| Formula | Symmetry | Theory | Result |
|---|---|---|---|
| monoclinic GeHfO4 | No. 14 | DFT (r2SCAN) | volume of the conventional unit cell 130.4 Å³; number of formula units Z 2 |
| tetragonal Bi2Sr2IBr | No. 99 | rev-vdW-DF2 | volume of the conventional unit cell 202.1 Å³; number of formula units Z 1 |
| SiS2 | P42/mnm | DFT (r2SCAN) | volume of the conventional unit cell (Z = 2) 106.6 Å³ |
| orthorhombic RhY4Se3 | No. 63 | DFT (r2SCAN) | volume of the conventional unit cell 795.2 Å³; number of atoms in the cell 32; volume per atom 24.85 Å³ |